Calculated properties

DFT-r2SCAN gives AuHfRh2 (space group No. 123) an elastic constant C11 of 320 GPa, an elastic constant C12 of 159 GPa, an elastic constant C13 of 173 GPa, an elastic constant C33 of 323 GPa, an elastic constant C44 of 133 GPa and an elastic constant C66 of 126 GPa.
DFT-r2SCAN gives V6FeSi (space group Pm-3) an elastic constant C11 of 359 GPa, an elastic constant C12 of 109 GPa and an elastic constant C44 of 89.4 GPa.
DFT-r2SCAN gives MgS4ScV (space group No. 74) an elastic constant C11 of 120 GPa, an elastic constant C12 of 48.1 GPa, an elastic constant C13 of 66.4 GPa, an elastic constant C22 of 131 GPa, an elastic constant C23 of 67.0 GPa and an elastic constant C33 of 97.8 GPa.
DFT-r2SCAN predicts that NiP2V (space group No. 62) has an elastic constant C11 of 307 GPa, an elastic constant C12 of 115 GPa, an elastic constant C13 of 106 GPa, an elastic constant C22 of 371 GPa, an elastic constant C23 of 128 GPa and an elastic constant C33 of 300 GPa.
DFT-r2SCAN predicts that Sm2PdGa12 (space group P4/nbm) has an elastic constant C11 of 121 GPa, an elastic constant C12 of 50.4 GPa, an elastic constant C13 of 59.3 GPa, an elastic constant C33 of 166 GPa, an elastic constant C44 of 54.0 GPa and an elastic constant C66 of 41.7 GPa.
r2SCAN+U predicts that CrF8H2K2 (space group No. 14) has an elastic constant C44 of 11.6 GPa, an elastic constant C55 of 13.5 GPa, an elastic constant C66 of 17.7 GPa, an elastic constant C15 of 2.9 GPa, an elastic constant C25 of 3.5 GPa and an elastic constant C35 of -3.1 GPa.
r2SCAN+rVV10 and HSE06 predicts that F2NiO4 (space group No. 29) has an elastic constant C11 of 23.6 GPa, an elastic constant C12 of 7.3 GPa, an elastic constant C13 of 15.0 GPa, an elastic constant C22 of 19.2 GPa, an elastic constant C23 of 7.5 GPa and an elastic constant C33 of 52.9 GPa.
DFT-r2SCAN gives LaNiIr2 (space group R-3m) an elastic constant C11 of 289 GPa, an elastic constant C12 of 168 GPa, an elastic constant C13 of 121 GPa, an elastic constant C33 of 273 GPa, an elastic constant C44 of 62.0 GPa and an elastic constant C14 of 9.0 GPa.
r2SCAN+rVV10 gives K4P2S6 (space group P21/c) an elastic constant C46 of 0.9 GPa.
DFT-r2SCAN predicts that BaIn2La (space group No. 123) has an elastic constant C11 of 45.0 GPa, an elastic constant C12 of 30.3 GPa, an elastic constant C13 of 29.2 GPa, an elastic constant C33 of 51.1 GPa, an elastic constant C44 of 26.3 GPa and an elastic constant C66 of 33.3 GPa.
DFT-r2SCAN gives HfZn2Ge2 (space group Cmcm) an elastic constant C44 of 23.0 GPa, an elastic constant C55 of 79.3 GPa and an elastic constant C66 of 31.2 GPa.
DFT-r2SCAN predicts that B20 RhGe (space group P213) has an elastic constant C11 of 135 GPa, an elastic constant C12 of 77.7 GPa and an elastic constant C44 of 78.0 GPa.
DFT-r2SCAN predicts that CaCuZn (space group Pnma) has an elastic constant C44 of 32.2 GPa, an elastic constant C55 of 25.7 GPa and an elastic constant C66 of 15.9 GPa.
DFT-r2SCAN predicts that Cr5NaSe8 (space group No. 12) has an elastic constant C11 of 85.5 GPa, an elastic constant C12 of 28.8 GPa, an elastic constant C13 of 36.3 GPa, an elastic constant C22 of 121 GPa, an elastic constant C23 of 28.1 GPa and an elastic constant C33 of 75.8 GPa.
DFT-r2SCAN gives O4PtSn (space group No. 65) an elastic constant C44 of 118 GPa, an elastic constant C55 of 81.9 GPa and an elastic constant C66 of 8.8 GPa.
r2SCAN+rVV10 predicts that AuNbF10 (space group P-1) has an elastic constant C24 of -0.1 GPa, an elastic constant C25 of 1.5 GPa, an elastic constant C26 of 0.6 GPa, an elastic constant C34 of 1.0 GPa, an elastic constant C35 of 0.0 GPa and an elastic constant C36 of -0.5 GPa.